Computed values

- W2Mn3Si in P63/mmc: r2SCAN magnetic moment per atom 0.00 Bohr magnetons per atom
- melt-quenched amorphous Nb2O5, Cl interstitial (Cl_i), average over sites: HSE06 (remark: this method failed its lab check; a learned potential made the glass) transition level ε(+/0) measured from the VBM 2.59 eV, transition level ε(+/0) measured down from the CBM 1.73 eV, transition level ε(0/−) measured from the VBM 1.38 eV, transition level ε(0/−) measured down from the CBM 2.93 eV, transition level ε(+/−) measured from the VBM 1.98 eV, transition level ε(+/−) measured down from the CBM 2.33 eV
- TbYO2(OH)2 in Pm: r2SCAN (remark: 4f levels left out) D_calc 5.86 g/cm^3
- Mn2Ta2O7 in C2/m, temperature: 300 K: r2SCAN+U lattice thermal conductivity along the a axis within a single 100 nm grain 2.2 W m⁻¹ K⁻¹, lattice thermal conductivity along the b axis within a single 100 nm grain 1.6 W m⁻¹ K⁻¹, c-axis lattice thermal conductivity of a single 100 nm grain 1.6 W m⁻¹ K⁻¹
- Sm3NiAlS7 in P63: r2SCAN u_rms,∥c(Sm, 298 K) 0.091 angstrom, root-mean-square displacement of samarium perpendicular to the c axis at 298 K 0.089 angstrom, u_rms,∥c(Ni, 298 K) 0.095 angstrom, root-mean-square displacement of nickel perpendicular to the c axis at 298 K 0.092 angstrom, u_rms,∥c(Al, 298 K) 0.077 angstrom, root-mean-square displacement of aluminum perpendicular to the c axis at 298 K 0.093 angstrom
- Cu2MnCl4 in I-4: HSE06 direction-averaged hole mass m_h (harmonic mean) 1.740 m_e, largest atomic spin magnetic moment 4.532 Bohr magnetons
- indium monoantimonide-I: BLYP lattice constant a 6.785 angstrom [expt.: a = 6.479 Å (298 K)]
- LuSbSe in I4/mmm, lattice fixed to that of ScSbSe: SevenNet-0 (machine-learned potential) (remark: without LO-TO splitting) highest optical phonon frequency at Γ 160 cm⁻¹
- BaMg9Al3 in C2/m: r2SCAN electron population outside the atomic regions per formula unit 0.72
- ZrO2 in P42/nmc, -2% uniaxial strain along [001]: r2SCAN lowest q = 0 optical phonon frequency ν_opt (minus sign if imaginary) 118.9 cm⁻¹, directionally averaged lattice thermal conductivity κ_L at 300 K 6.577 W m⁻¹ K⁻¹, κ_ph(300 K) perpendicular to the c axis 7.266 W m⁻¹ K⁻¹, phonon thermal conductivity along the c-axis at 300 K 5.199 W m⁻¹ K⁻¹, directionally averaged lattice thermal conductivity at 300 K without isotope scattering 6.604 W m⁻¹ K⁻¹ [expt.: unstrained ZrO2 (P42/nmc): thermal conductivity = 2.3 W/(m K) (TZP ceramic); unstrained ZrO2 (tetragonal (Y-TZP), P42/nmc): thermal conductivity = 3 W/(m K) (ceramic, yttria-stabilised); unstrained ZrO2 (tetragonal, P42/nmc): thermal conductivity = 2.5 W/(m K) (ceramic, 293 K, Y2O3-stabilised (Y-TZP))]
- amorphous Si90O10 at 2.385 g/cm³: r2SCAN+rVV10 (remark: a learned potential made the glass) Cahill minimum lattice thermal conductivity at 300 K 1.1 W m⁻¹ K⁻¹, high-temperature minimum thermal conductivity (Cahill model) 1.3 W m⁻¹ K⁻¹, longitudinal sound velocity 7.62 km/s, shear wave velocity 4.38 km/s
- PtPdZnGa in P4mm, lattice fixed to that of PtPdAgGa: LDA DOS within ~0.2 eV of E_F 0.337 states/eV per atom, average band velocity magnitude at E_F 7.189 10⁵ m/s
- Cs6PbF8 in R-3: r2SCAN mean Bader basin volume V_Bader of Cs 34.4 Å3, mean Bader basin volume V_Bader of Pb 21.0 Å3, mean Bader basin volume V_Bader of F 17.7 Å3
- Y5P4Se in Immm: r2SCAN line resistivity at 8 nm linewidth and 300 K (square cross-section, r2SCAN with any spin-orbit coupling correction) 34.7 micro-ohm cm, Drude momentum relaxation time of electrons at 300 K in r2SCAN, with any spin-orbit coupling correction included 23.9 fs, r2SCAN Ziman electron-phonon resistivity at 77 K, SOC-corrected where applicable 1.93 micro-ohm cm, r²SCAN intraband plasma frequency with spin-orbit coupling correction, if any 3.40 eV, (1/ρ)(dρ/dT) of the phonon-limited resistivity at 300 K in r2SCAN with any SOC correction 0.389 % per K, resistivity anisotropy ρ_max/ρ_min 1.61
- Nd2IrAg in P21/m: PBEsol elastic shear modulus 25 GPa, E 68 GPa
- Ti3IrAl2C in Fd-3m: r2SCAN Ti 3d PDOS per atom integrated over occupied states 2.8, centroid of the occupied Ti 3d PDOS (E_F = 0) -1.90 eV, Ir 5d PDOS per atom integrated over occupied states 8.1, centroid of the occupied Ir 5d PDOS (E_F = 0) -3.36 eV, Al 3p PDOS per atom integrated over occupied states 2.4, centroid of the occupied Al 3p PDOS (E_F = 0) -3.31 eV
- W3GeSi5(110) slab in I4mm, 4.6 Å slab: N12 vacuum work function 4.20 eV
- Cs3Ca2SnCl9 in P-3m1: r2SCAN+rVV10 E above hull 20 meV per atom, E_coh 3.82 eV per atom, D_calc 3.17 g/cm^3, formation energy E_f calculated with spin–orbit coupling (SOC) -2.347 eV per atom
- Ba2Zn4In3Al in P-4m2: r2SCAN elastic shear modulus 24.6 GPa, E 63.1 GPa, Poisson's ratio 0.28, D_calc 6.09 g/cm^3, bulk modulus (K) 47.6 GPa, A_U 0.20
- Sc2AlN3 in R3m: r2SCAN calculated VBM–CBM gap 2.48 eV
- BaSn3Te4 in Cmmm: r2SCAN+rVV10 Ba 5p PDOS per atom integrated over occupied states 6.0, barium 5p band centre (filled states only, valence band top at zero) -13.59 eV, Sn 5s PDOS per atom integrated over occupied states 1.9, tin 5s band centre (filled states only, valence band top at zero) -6.17 eV, Sn 5p PDOS per atom integrated over occupied states 1.9, Te 5s PDOS per atom integrated over occupied states 1.8
- cubic Cr3B7O13Br boracite: r2SCAN+U elastic shear modulus 107 GPa, E 266 GPa, Poisson's ratio 0.24, D_calc 3.86 g/cm^3, bulk modulus (K) 169 GPa, A_U 0.16
- Hg2TcF5 in C2/m: HSE06 calculated VBM–CBM gap 0.00 eV
- LaPdCu4 in F-43m: r2SCAN elastic shear modulus 39.3 GPa, E 106 GPa, Poisson's ratio 0.35, D_calc 8.99 g/cm^3, bulk modulus (K) 115 GPa, A_U 0.00